Simulation summary

## MgCu₂O₃ in Cmmm
MACE-MPA-0 (machine-learned potential) results
conventional cell volume (12 atoms): 126.2 Å³

## Pd6Cu5Si in Cmmm
r2SCAN results
volume of the conventional unit cell: 316.1 Å³
number of atoms in the cell: 24

## Th₂C in Fd3̄m
r2SCAN results
cell volume: 1204 Å³
number of atoms in the cell: 48
volume per atom: 25.08 Å³

## SnSi₂ in P3m1
N12 results
cell volume V: 143.6 Å³
number of atoms in the cell: 6

## Cs2PbCl6 in P-3m1
HSE06 results
unit-cell volume (9 atoms): 305.7 Å³

## VMo₃P₄ in Pmm2
PET-OMat-S (machine-learned potential) results
unit-cell volume (8 atoms): 113.5 Å³

## Sc₂ZrAl₂ in Cmcm
r2SCAN results
volume of the unit cell (Z = 4): 404.4 Å³
volume per atom: 20.22 Å³

## BAs in P6̄m2
rev-vdW-DF2 results
unit cell volume: 73.32 Å³
number of atoms in the cell: 4

## Sr₃SnO₄ in Amm2
PBEsol results
unit cell volume (16 atoms): 267.9 Å³

## Li₂Hf₂IrPtAlSn in I2₁2₁2₁
r2SCAN results
volume of the unit cell: 513.9 Å³
number of atoms in the cell: 32

## InGa₄N₅ in C2/m
PBEsol results
unit cell volume: 200.8 Å³
number of formula units Z: 2

## LaMg₇Al₅ in Imm2
r2SCAN results
unit-cell volume: 544.2 Å³
number of atoms in the cell: 26
volume per atom: 20.93 Å³